DFT results

compound & space group & system & theory & remark & result & measured \\
\hline
amorphous As29Te18Se53 (at.%) & - & - & r2SCAN+rVV10 & a learned potential made the glass & material density 4.707 g/cm³; Young's modulus E 15.790 GPa; average coordination number 2.323; bond length averaged over all bonds 2.486 Å; formation energy per atom (E_form) 0.009 eV/atom & - \\
triclinic GeTa2O6 & P-1 & - & r2SCAN+rVV10 & - & D_calc 7.73 g/cm³; E_compound − E_competing phases 36 meV atom⁻¹; cohesive energy 6.92 eV/atom & - \\
orthorhombic Zr3GeSi & Cmmm & - & DFT (r2SCAN) & - & D_calc 6.50 g/cm³; E_compound − E_competing phases 1 meV atom⁻¹; cohesive energy 6.03 eV/atom; total density of states (TDOS) at EF 0.77 per eV per atom & - \\
CrF & Pnma & - & r2SCAN+U & - & D_calc 4.15 g/cm³; E_compound − E_competing phases 401 meV atom⁻¹ & - \\
Nd2CuTe4 & P21 & - & r2SCAN+rVV10 & - & D_calc 7.02 g/cm³; E_compound − E_competing phases 40 meV atom⁻¹; total density of states (TDOS) at EF 0.07 per eV per atom & - \\
GeWTe3 & C2/m & - & r2SCAN+rVV10 & - & D_calc 7.48 g/cm³; E_compound − E_competing phases 166 meV atom⁻¹; cohesive energy 3.92 eV/atom & - \\
C15 LaRh2 & Fd-3m & - & DFT (r2SCAN) & - & D_calc 10.23 g/cm³; E_compound − E_competing phases -91 meV atom⁻¹; cohesive energy 5.66 eV/atom; total density of states (TDOS) at EF 0.41 per eV per atom & - \\
monoclinic Mn2AlGe2 & Cm & - & DFT (r2SCAN) & - & D_calc 6.17 g/cm³; E_compound − E_competing phases 77 meV atom⁻¹; cohesive energy 3.68 eV/atom; total density of states (TDOS) at EF 0.34 per eV per atom & - \\
trigonal Re4Pt3 & P-3m1 & - & DFT (r2SCAN) & - & D_calc 21.27 g/cm³; E_compound − E_competing phases 223 meV atom⁻¹; cohesive energy 6.74 eV/atom; total density of states (TDOS) at EF 0.82 per eV per atom & - \\
PtTe2 & P-3m1 & no spin & r2SCAN+rVV10 & - & D_calc 9.97 g/cm³; cohesive energy 4.14 eV/atom; total density of states (TDOS) at EF 0.403 per eV per atom & PtTe2 (CdI2 type, P-3m1): density 9.8 g/cm³ (single crystal, slightly Pt-deficient, trace S, hydrostatic weighing) \\
monoclinic PdP4 & P21/c & - & DFT (r2SCAN) & - & D_calc 4.50 g/cm³; cohesive energy 3.78 eV/atom; total density of states (TDOS) at EF 0.47 per eV per atom & - \\
amorphous Sb39Se28S19Te14 & - & - & r2SCAN+rVV10 & a learned potential made the glass & material density 5.07 g/cm³ & - \\
AlN (aluminum nitride) & - & - & DFT (r2SCAN) & - & D_calc 3.28 g/cm³; E_compound − E_competing phases -1634 meV atom⁻¹; cohesive energy 5.83 eV/atom & density 3.3 g/cm³ (wurtzite, 298 K), cohesive energy 266 kcal/mol \\
amorphous SiO2–Y2O3–La2O3 (81.7 mol% SiO2, 13.6 mol% Y2O3, 4.7 mol% La2O3) & - & - & a learned potential & - & mass density ρm 3.250 g/cm³; number of atoms per unit volume 69.160 atoms/nm³; mean coordination of the cations 4.789 & - \\
orthorhombic MgMn2Se2Te & Imm2 & - & hybrid DFT (HSE06) & not the ground state & D_calc 4.082 g/cm³; average nearest-neighbor distance 2.609 Å; unit-cell edge length a 4.335 Å; cell length b 12.95 Å; c 6.084 Å; mean bond length between the Mn site and its 4 nearest neighbours 2.633 Å & - \\
rhombohedral YHf3N4 & R-3m & - & DFT (PBEsol) & - & D_calc 11.78 g/cm³; E_compound − E_competing phases 14 meV atom⁻¹; total density of states (TDOS) at EF 0.28 per eV per atom & - \\